With r2SCAN+rVV10 with HSE06 band edges, we obtain for interstitial bromine in NaBr·2H₂O in P2₁/c, No. 14 (at the defect's most favorable μ limit) a formation energy with the Fermi level at midgap of 1.60 eV.

Calculations on Ti₃AuZn₂ in P4/mmm, No. 123 with DFT-r2SCAN yield a density of states at the Fermi level of 0.52 per eV per atom.

Calculations on amorphous Ti0.6Sr0.4O1.6 on GaN with r2SCAN with hybrid band edges (remark: a learned potential made the glass; this method failed a lab check: barrier for electrons) yield a conduction-band offset ΔEc (insulator relative to the semiconductor) of 1.434 eV.

With DFT-r2SCAN, we obtain for Ge(TeO₃)₂ in P2₁/c, No. 14 a specific heat at constant volume at 298 K of 0.389 J/g·K.

With DFT-r2SCAN, we obtain for Ba2Nb2O7 in Cmc21 an average atomic basin volume of barium from Bader analysis of 22.6 Å^3, an average atomic basin volume of niobium from Bader analysis of 9.5 Å^3 and an average atomic basin volume of oxygen from Bader analysis of 14.4 Å^3.

Calculations on Ti5Si2Te in I4/mcm with DFT-r2SCAN yield a bare plasma frequency ωpl of 2.54 eV, an RMS Fermi velocity of 2.36 ×10⁵ m/s, a ρ0 × λ of 19.6 ×10⁻¹⁶ Ω m², a minimum plasma energy ħω_p of 2.41 eV, a maximum plasma frequency of 2.79 eV and a ρλ product along the best axis of 16.1 ×10⁻¹⁶ Ω m².

With DFT-r2SCAN, we obtain for the (11-20) surface of rhombohedral BaTiO3 in R3m (ending in half a plane of O over BaTiO) a surface energy of 1.2 J/m^2.

With DFT-r2SCAN, we obtain for Mg₂SnTa₂O₈ in C2/c, No. 15 a mh at 11° to [001] of 3.5 mₑ, a hole effective mass at 11° from the a* axis of 7.4 mₑ and a hole effective mass along [010] of 14 mₑ.